First-principles data

| Compound | Space group | System | Method | Remark | Result | observed |
|---|---|---|---|---|---|---|
| Ga3 In1 Sb4 | P4̄3m | - | DFT (PBEsol) | - | formation energy per atom -0.09 eV per atom | - |
| Cr1 F4 Li1 | P2/c | - | r²SCAN+U | - | largest atomic magnetic moment 2.36 μB; saturation magnetisation μ_0M_s 0.56 T; energy gain of the FM state over the most stable alternative spin configuration 0.0 meV per magnetic atom | - |
| PdBi | Cmcm | (111) surface | DFT (r2SCAN) | - | work function φ 4.30 eV | - |
| O7 Sr1 Ta2 Tl2 | I4/mmm | - | r²SCAN+rVV10 | - | net magnetization 0.00 μB per atom | - |
| K1 O9 Ta1 W2 | C2 | - | DFT (r2SCAN) | - | formation energy per atom -2.57 eV per atom | - |
| Hg1 O2 Sr1 | R3̄m | - | HSE06@PBE | - | calculated bandgap energy 3.89 eV | - |
| cubic Ag₂O | Pn3̄m | (110) biaxial strain, ε = -0.8% | hybrid DFT (HSE06) | doubtful: the step to a band edge, which was taken from another method's bands, may not hold here | calculated E_g (direct) 1.211 eV | unstrained Ag2O (Pn-3m): band gap 1.2 eV (approximate value) |
| Br3 H4 N1 Se2 | C2 | - | DFT (r2SCAN) | - | ρ 2.77 g/cm3; ΔE vs. competing phases 34 meV/atom; energy of cohesion 2.68 eV per atom | - |